Formula & Functional & Remark & κ$_{AF}$ at 300 K [W m-1 K-1] & Thermal diffusivity α at 300 K [mm²/s] \\
\hline
a-Te-Sb-Ge (33 at.% Sb and 14 at.% Ge, balance Te) & r2SCAN+rVV10 & a learned potential made the glass; this method failed its lab check; its conductivities tend to be low & 0.162 & 0.135 \\
amorphous Ta21.5Ti7Ba1.8O69.7 & r2SCAN+rVV10 & a learned potential made the glass; this method failed its lab check; its conductivities tend to be low & 0.672 & 0.304 \\
a-SiN$_{0.471}$ (2.447 g/cc) & r2SCAN+rVV10 & a learned potential made the glass; this method failed its lab check; its conductivities tend to be low & 0.846 & 0.478 \\
a-IGTO (In:Ga:Sn = 46:37:17) & r2SCAN+rVV10 & a learned potential made the glass; this method failed its lab check; its conductivities tend to be low & 0.780 & 0.311 \\
a-ZTO (Sn:Zn = 52:48) & r2SCAN+rVV10 & a learned potential made the glass; this method failed its lab check; its conductivities tend to be low & 0.807 & 0.314 \\
amorphous hafnium aluminum silicon zirconium oxide (Hf$_{0.62}$Al$_{0.22}$Si$_{0.08}$Zr$_{0.08}$O$_{1.89}$) & r2SCAN+rVV10 & a learned potential made the glass; this method failed its lab check; its conductivities tend to be low & 0.798 & 0.322 \\
amorphous Sn52In26Ga22 oxide & r2SCAN+rVV10 & a learned potential made the glass; this method failed its lab check; its conductivities tend to be low & 0.806 & 0.325 \\
amorphous tantalum yttrium zirconium oxide (Ta$_{0.8}$Y$_{0.14}$Zr$_{0.06}$O$_{2.33}$) & r2SCAN+rVV10 & a learned potential made the glass; this method failed its lab check; its conductivities tend to be low & 0.673 & 0.305 \\
amorphous In80W20 oxide & r2SCAN+rVV10 & a learned potential made the glass; this method failed its lab check; its conductivities tend to be low & 0.655 & 0.279 \\
a-Si$_{0.278}$C$_{0.722}$:H (21 at.% H, 2.175 g/cc) & r2SCAN+rVV10 & a learned potential made the glass; this method failed its lab check; its conductivities tend to be low & 0.854 & 0.464 \\
amorphous hafnium aluminum titanium oxide (Hf$_{0.51}$Al$_{0.34}$Ti$_{0.15}$O$_{1.83}$) & r2SCAN+rVV10 & a learned potential made the glass; this method failed its lab check; its conductivities tend to be low & 0.932 & 0.359 \\
a-Se-Ge-As (31 at.% Ge and 19 at.% As, balance Se) & r2SCAN+rVV10 & a learned potential made the glass; this method failed its lab check; its conductivities tend to be low & 0.172 & 0.123 \\
amorphous Si59Al41 oxynitride with 49% N & r2SCAN+rVV10 & a learned potential made the glass; this method failed its lab check; its conductivities tend to be low & 1.25 & 0.587 \\
a-S-Sb-Si (21 at.% Sb and 18 at.% Si, balance S) & r2SCAN+rVV10 & a learned potential made the glass; this method failed its lab check; its conductivities tend to be low & 0.163 & 0.128 \\
a-SiC$_{0.266}$ (2.414 g/cc) & r2SCAN+rVV10 & a learned potential made the glass; this method failed its lab check; its conductivities tend to be low & 0.746 & 0.418 \\
a-Te-In-Ga (8 at.% In and 5 at.% Ga, balance Te) & r2SCAN+rVV10 & a learned potential made the glass; this method failed its lab check; its conductivities tend to be low & 0.132 & 0.117 \\
amorphous Ge/Te-doped HfO$_{2}$ (5 cation % Ge and 5 cation % Te) & r2SCAN+rVV10 & a learned potential made the glass; this method failed its lab check; its conductivities tend to be low & 0.813 & 0.322 \\
amorphous zirconium hafnium aluminum oxide (Zr$_{0.6}$Hf$_{0.25}$Al$_{0.15}$O$_{1.925}$) & r2SCAN+rVV10 & a learned potential made the glass; this method failed its lab check; its conductivities tend to be low & 0.957 & 0.379 \\
a-SiB$_{0.808}$C$_{0.115}$ (2.485 g/cc) & r2SCAN+rVV10 & a learned potential made the glass; this method failed its lab check; its conductivities tend to be low & 0.812 & 0.388 \\
amorphous hafnium barium aluminum oxide (Hf$_{0.79}$Ba$_{0.12}$Al$_{0.09}$O$_{1.835}$) & r2SCAN+rVV10 & a learned potential made the glass; this method failed its lab check; its conductivities tend to be low & 0.728 & 0.309 \\
amorphous tantalum titanium silicon oxide (Ta$_{0.8}$Ti$_{0.13}$Si$_{0.07}$O$_{2.4}$) & r2SCAN+rVV10 & a learned potential made the glass; this method failed its lab check; its conductivities tend to be low & 0.673 & 0.310 \\
a-Te-Se-As (26 at.% Se and 16 at.% As, balance Te) & r2SCAN+rVV10 & a learned potential made the glass; this method failed its lab check; its conductivities tend to be low & 0.137 & 0.114 \\
a-Te-Ge-Sb (34 at.% Ge and 15 at.% Sb, balance Te) & r2SCAN+rVV10 & a learned potential made the glass; this method failed its lab check; its conductivities tend to be low & 0.164 & 0.129 \\
amorphous Hf75Sr19Al6 oxynitride with 28% N & r2SCAN+rVV10 & a learned potential made the glass; this method failed its lab check; its conductivities tend to be low & 0.702 & 0.305 \\